| Formula | Symmetry | Method | Result |
|---|---|---|---|
| RuGa | Immm | SG4 | cell volume (8 atoms) 112.4 Å³ |
| TlCdRhF6 | P312 | hybrid DFT (HSE06) | cell volume 168.0 Å³; number of formula units Z 1; volume per atom 18.67 Å³ |
| cubic argentous oxide | No. 224 | MS2 | cell volume 105.4 Å³; number of formula units Z 2 |
| As2O5 | P212121 | r2SCAN+rVV10 | cell volume 338.0 Å³; number of atoms in the cell 28 |
| YSc₃As₄ | No. 166 | DFT-PBEsol | cell volume (hexagonal axes) 499.8 Å³; number of atoms in the cell 24 |
| BaCrSb2 | I4/mmm | DFT-PBE | cell volume 487.1 Å³; number of formula units Z 4; volume per atom 30.44 Å³ |
| rock salt zirconium(III) nitride | - | DFT-PBE | cell volume 97.92 Å³; number of atoms in the cell 8 |
| CdGaCl₄ | No. 2 | r2SCAN+rVV10 | cell volume 321.1 Å³; number of atoms in the cell 12 |